DFT results

Calculations on Y4Co4Ga (space group C2/m) with r²SCAN yield a modulus of rigidity of 28 GPa and a Young's modulus E of 76 GPa.
With r²SCAN, we obtain for rhombohedral calcium iridium zinc germanide CaIrZnGe (space group R3m) a calculated energy gap of 0.00 eV.
Calculations on orthorhombic scandium rhodium germanide Sc3Rh2Ge3 (space group Cmcm) with r²SCAN yield a volume of 17.5 Å^3/atom.
With MACE-MPA-0 (machine-learned potential), we obtain for tetragonal Li5PS (space group P4/mmm) a C44 of 44.72 GPa, a νH of 0.198, a polycrystalline longitudinal elastic wave velocity vl of 7.170 km s⁻¹, a transverse acoustic velocity vT in polycrystalline form of 4.399 km s⁻¹ and a Debye temperature derived from elastic moduli of 594.8 K.
Calculations on Fd-3m LiGa(110) on Fm-3m MgO(100) with r2SCAN+rVV10 with HSE06 band edges (remark: this method failed a lab check: a barrier's change between two metals on one substrate) yield an n-type Schottky barrier of 3.34 eV and a p-type Schottky barrier of 3.35 eV.
With HSE06 with spin–orbit coupling, we obtain for electrons in stannite Cu2HgSnTe4 a 600 K Seebeck coefficient when doped to 1e+18 carriers per cubic centimeter of -155 μV/K, a 600 K Seebeck coefficient when doped to 1e+19 carriers per cubic centimeter of -215 μV/K and a 600 K Seebeck coefficient when doped to 1e+20 carriers per cubic centimeter of -87 μV/K.
With HSE06, we obtain for orthorhombic strontium indium arsenide Sr3In2As4 (space group Pnnm) a calculated energy gap of 0.80 eV.
Calculations on monoclinic barium silver copper chloride BaAgCuCl5 (space group C2/c) with r2SCAN+U+rVV10 yield a D(EF) of 0.26 per eV per atom.
Calculations on CoIrPt14 (space group Amm2) with r²SCAN yield a cobalt electric field gradient (Vzz) of 1.71 ×10²¹ V/m², a magnitude of the Co quadrupole coupling constant of 17.4 MHz and a highest-frequency Co NQR line of 3.46 MHz.
Calculations on orthorhombic calcium gallium telluride CaGa2Te4 (space group Cccm) with r2SCAN+rVV10 yield a heat of formation of -0.80 eV/atom.
With PET-OMat-S (machine-learned potential), we obtain for cubic Ti-Ag compound Ti3Ag (space group Pm-3n) a lowest optical phonon frequency at Γ (imaginary shown as negative) of 116.7 1/cm.
With r2SCAN+U, we obtain for BaCuFeF7 (space group Cc) an elastic constant C46 of 2.4 GPa.
With HSE06, we obtain for Ca3MgZrO6 (space group R-3c) a calculated Eg^dir of 5.85 eV.
With r2SCAN with spin–orbit coupling, we obtain for orthorhombic Ba2Sb2S5 (space group Ima2) a valence-band spin splitting of 49 meV, a spin-splitting coefficient αVB of 1.0 eV Å, a magnitude of the conduction-band spin splitting of 130 meV and a linear spin-splitting coefficient of the conduction band of 1.6 eV Å.
With r²SCAN, we obtain for tetragonal hafnium nitride Hf2N (space group P42/mnm) a calculated energy gap of 0.00 eV.
Calculations on monoclinic CH10Cl3MnNO2 (space group P21/c) with r2SCAN+U+rVV10 yield a mean Bader atomic volume of nitrogen of 12.8 Å³, a mean Bader atomic volume of hydrogen of 3.6 Å³, a mean Bader atomic volume of manganese of 10.9 Å³, a mean Bader atomic volume of carbon of 9.4 Å³, a mean Bader atomic volume of oxygen of 17.3 Å³ and a mean Bader atomic volume of chlorine of 31.0 Å³.